Formula; Symmetry; Theory; Quasi-particle gap from single-shot GW [eV]
GeSi₁₁C₁₂; P3m1; G0W0@r2SCAN; 2.61